DFT results

Within r²SCAN, tetragonal cobalt palladium indium sulfide Co2Pd11In3S2 (I4/mmm, no. 139) is found to have a unit cell volume (Z = 2) of 549.7 Å³ and a volume per atom of 15.27 Å³.

Within MACE-MPA-0 (machine-learned potential), tetragonal Al12AgCuPt2Ru2 (I4mm, no. 107) is found to have a conventional cell volume (Z = 2) of 630.9 Å³ and a volume per atom of 17.53 Å³.

Within r²SCAN+U, rhombohedral sodium cobalt iron oxide Na4Co3FeO8 (R-3m, no. 166) is found to have a unit cell volume (hexagonal axes) of 451.2 Å³ and a number of formula units Z of 3.

hexagonal calcium copper sulfide Ca2Cu2S3 (P6_3/mmc, no. 194) was studied in r²SCAN, where its unit cell volume (Z = 2) equals 263.6 Å³.

Within PET-MAD-S 1.6 (machine-learned potential), cubic Mg-Hg-Sn compound Mg2HgSn (Fm-3m, no. 225) is found to have a unit cell volume (16 atoms) of 352.6 Å³ and a volume per atom of 22.04 Å³.

Within MACE-MPA-0 (machine-learned potential), monoclinic barium strontium hafnium sulfide BaSrHf3S8 (Cm, no. 8) is found to have a unit cell volume (Z = 2) of 692.9 Å³.

monoclinic In5P2N2Sb (C2, no. 5) was studied in GAM, where its cell volume V equals 474.6 Å³ and its number of formula units Z equals 2.

Ag7Ge (Fm-3m) was studied in r²SCAN, where its unit-cell volume (Z = 4) equals 554.3 Å³.